La3Cu3Sb4 (I-43d) by r2SCAN => cell volume V (Z = 4) 966.8 Å³
Zr$_4$TiC$_4$ (I4/m) by r2SCAN => cell volume V 251.9 Å³, number of atoms in the cell 18, volume per atom 13.99 Å³
MgZnGe$_2$O$_6$ (R3) by PBEsol => cell volume V (hexagonal axes) 295.9 Å³, number of formula units Z 3
SrSn$_2$Te$_3$ (Immm) by r2SCAN => cell volume V (Z = 2) 413.7 Å³, volume per atom 34.48 Å³
B$_5$Bi$_2$As$_2$Sb (R3m) by PBEsol => cell volume V (hexagonal axes, 30 atoms) 510.5 Å³
MnZnF4 (P-1) by HSE06 (remark: not the ground state) => cell volume V (Z = 4) 295.5 Å³
Ca$_3$Nb$_2$O$_8$ (R$\bar{3}$m) by r²SCAN+rVV10 => cell volume V (hexagonal axes, Z = 3) 554.9 Å³
Li$_2$CdSnTe$_3$Se (Cm) by HSE06 => cell volume V 496.6 Å³, number of formula units Z 2